Simulation summary

r²SCAN gives LaIrP (I41md) a vibrational free energy F_vib at T = 50 K of 27 meV per atom, a vibrational free energy F_vib at T = 100 K of 22 meV per atom, a vibrational free energy F_vib at T = 200 K of -1 meV per atom, a vibrational free energy F_vib at T = 298 K of -35 meV per atom, a vibrational free energy F_vib at T = 600 K of -183 meV per atom and a vibrational free energy F_vib at T = 1000 K of -438 meV per atom.